| compound | symmetry | system | theory | remark | result | lab value |
|---|---|---|---|---|---|---|
| CeCd3 | Fm-3m | - | r2SCAN | - | partial DOS of Ce 5d states at E_F per eV and Ce atom 0.64; partial DOS of Ce 4f states at E_F per eV and Ce atom 0.59; partial DOS of Cd 4d states at E_F per eV and Cd atom 0.008 | - |
| TaPt3 | Pmmn | neutral vacancy on the Ta sublattice, Ta-rich | r2SCAN | - | defect formation energy without geometry optimisation 4.15 eV; net moment change 0.0 μB | - |
| Cs3MoSe3 | C2/m | - | r2SCAN+rVV10 | - | energy above hull (E_hull) 18 meV atom⁻¹; E_coh per atom 3.47 eV atom⁻¹; ρ 4.53 g/cm³ | - |
| stannite Cu2HgGeTe4 | - | - | r2SCAN+rVV10 | - | ρ 6.71 g/cm³; signed distance to the hull of all other phases (positive above) 1 meV atom⁻¹; E_coh per atom 3.01 eV atom⁻¹; D(E_F) 0.03 per eV per atom | density = 6.743 g/cm³ (tetragonal, calculated from X-ray cell) |
| In2SeS | Cm | -2% uniaxial strain along [010] | HSE06+D3(BJ) | - | calculated band gap 1.95 eV | - |
| Rb2Pt(CN)4 | Imma | holes | HSE06 + SOC | - | max. power factor/τ (T = 300 K) 17 ×10¹⁰ W/(m K² s); max. power factor/τ (T = 600 K) 23 ×10¹⁰ W/(m K² s); max. power factor/τ (T = 900 K) 26 ×10¹⁰ W/(m K² s) | - |
| Ta5As4 | I4/m | - | r2SCAN+rVV10 | - | magnetic moment 0.00 μ_B/atom | - |
| YFe2I8 | C2/m | - | r2SCAN+U+rVV10 | - | V_zz(Y) -10.3 ×10²¹ V/m²; yttrium electric field gradient (EFG) asymmetry parameter 0.11; V_zz(Fe) 9.49 ×10²¹ V/m²; iron electric field gradient (EFG) asymmetry parameter 0.30 | - |
| CdAm6Si2S14 | P3 | - | r2SCAN | - | density of states at the Fermi level 0.46 per eV per atom | - |
| CuNb | Pm-3m | - | LDA | without LO-TO splitting | highest Γ-point phonon frequency 173 cm-1 | - |
| rocksalt InAs | Fm-3m | - | TM | - | average DOS within approximately ±0.4 eV of the Fermi level 0.551 states/eV per atom | - |
| βI-Li2CoSiO4 | - | - | r2SCAN+U | - | avg. Bader vol. (Li) 3.0 Å³; avg. Bader vol. (Co) 11.1 Å³; avg. Bader vol. (Si) 2.8 Å³; avg. Bader vol. (O) 15.5 Å³ | - |
| Ca3Pd | Cmcm | - | r2SCAN | - | volume-normalized absorption cross section of a small nanosphere in water (400–700 nm) 54 μm²/μm³; volume-normalized absorption cross section of a small nanosphere in water (700–1350 nm) 5.3 μm²/μm³ | - |
| Fm-3m Al(111) on P21 Te2O5(001) | - | - | r2SCAN+rVV10 with HSE06 band edges | this method failed a lab check: a barrier's change between two metals on one substrate | Schottky barrier to the conduction band 1.06 eV; Schottky barrier to the valence band 2.28 eV | - |
| W2AlC | P63/mmc | - | r2SCAN | - | average DOS within approximately ±0.2 eV of the Fermi level 0.599 states/eV per atom | - |
| FrTl2In | P2_1/m | - | r2SCAN | - | bare conduction-electron plasma energy E_p 3.82 eV; smallest principal value of unscreened ħω_p 1.04 eV; lowest plasmon frequency 7.90 eV; localised surface plasmon Q factor (−ε_1/ε_2) for 633 nm light 0.09; α_s (opaque sample) 40 % | - |
| Ca3NiCu3 | C2/m | - | r2SCAN | - | average volume per atom 21.1 Å^3/atom | - |
| MgPdAu4 | C2/m | - | r2SCAN | - | imaginary part of the interband dielectric function at 0.5 eV 64; imaginary part of the interband dielectric function at 0.75 eV 34; imaginary part of the interband dielectric function at 1 eV 20; imaginary part of the interband dielectric function at 1.25 eV 14; imaginary part of the interband dielectric function at 1.5 eV 12; imaginary part of the interband dielectric function at 2 eV 10 | - |
| Ga7AlN6P2 | P3m1 | Sn substituting for P (next to 1 Al and 3 Ga), 1 in 8 | HSE06 | - | substitution energy E_sub 2.85 eV | - |
| Cs2NaVO4 | P2_1/m | - | r2SCAN | - | rate of change of the band gap with pressure 17.1 meV/GPa; calculated band-gap deformation potential dE_g/d ln V -0.61 eV; calculated derivative of the smallest direct gap with respect to ln V -0.60 eV; bulk modulus of elasticity 35.7 GPa | - |
| In3Ga5As8 | R3m | R3m order with 12% unlike pairs | mBEEF | doubtful: the gap is so narrow that the bands may be crossed or inverted | calculated band gap 0.10 eV | - |
| orthorhombic AlInN2 (110) [wurtzite (10-10)]/apatite Ca5P3O12F (11-20) heterojunction | - | - | r2SCAN+rVV10 with HSE06 band edges | - | band offset VBM(film) − VBM(substrate) 2.06 eV; band offset CBM(film) − CBM(substrate) -2.97 eV | - |
| PrRhC2 | Amm2 | - | r2SCAN | - | average interband dielectric loss factor ε″ over the 800–2500 nm band 7.9 | - |
| Mg2Fe3P | R-3m | - | r2SCAN | not the ground state | lattice constant a 4.961 Å; lattice constant c 11.37 Å | - |